Calculated properties

r²SCAN+rVV10 run on MoLu₆Sb₂ in P6̄2m finished: nearest neighbours (Lu–Mo) = 2.84 Å, nearest neighbours (Lu–Sb) = 3.07 Å
r²SCAN+rVV10 run on RhRbCs₂O₂ in Pnnm finished: nearest neighbours (Rh–O) = 1.89 Å, nearest neighbours (Cs–O) = 2.90 Å, nearest neighbours (Rb–O) = 3.00 Å
r²SCAN run on In₄Sb₂S₉ in P3̄c1 finished: nearest neighbours (In–S) = 2.58 Å, nearest neighbours (Sb–S) = 2.69 Å